Computed values

## CsAcTiO4 in P21/m, #11
DFT (r2SCAN) results
unit cell volume: 303.8 Å³
number of formula units Z: 2

## BiScO4 in I41md, #109
hybrid DFT (HSE06) results
unit-cell volume (24 atoms): 307.4 Å³
volume per atom: 12.81 Å³

## Ni8Nb15WO48 in P1, #1
r2SCAN+U results
volume of the conventional unit cell (72 atoms): 805.7 Å³
volume per atom: 11.19 Å³

## IrSi in Cmcm, #63
DFT (PBE) results
volume of the unit cell: 110.1 Å³
number of formula units Z: 4
volume per atom: 13.76 Å³

## Ti2GeSi in Pmma, #51
DFT (LDA) results
cell volume: 132.5 Å³
number of formula units Z: 2

## TiCoAl in P-62m, #189
PET-OMat-S (machine-learned potential) results
unit cell volume (9 atoms): 124.1 Å³

## Pd2HfGa in Fm-3m, #225
DFT (r2SCAN) results
cell volume V (16 atoms): 259.5 Å³
volume per atom: 16.22 Å³

## LaB6 in Pm-3m
hybrid DFT (HSE06) results
conventional cell volume: 70.77 Å³
number of atoms in the cell: 7

## BiGa2Te3 in Immm, #71
r2SCAN+rVV10 results
unit cell volume (12 atoms): 339.5 Å³

## B2 MgTl
DFT (r2SCAN) results
volume of the conventional unit cell (2 atoms): 47.88 Å³

## PbSe in P63/mmc
DFT (LDA) results
volume of the unit cell: 111.1 Å³
number of atoms in the cell: 4

## α-BeCl2
r2SCAN+D3(BJ) results
volume of the unit cell: 259.1 Å³
number of atoms in the cell: 12

## ZrTi in P4/mmm
EAM (force field) results
volume of the unit cell (2 atoms): 40.53 Å³

## Ba2PbTe3 in P-3m1
hybrid DFT (HSE06) results
unit-cell volume: 243.2 Å³
number of atoms in the cell: 6

## CaB2CrO6 in R-3, #148
DFT (PBE) results
cell volume (hexagonal axes): 312.4 Å³
number of formula units Z: 3

## Sc3AuAl2 in P4/mmm
hybrid DFT (HSE06) results
cell volume: 116.4 Å³
number of atoms in the cell: 6
volume per atom: 19.39 Å³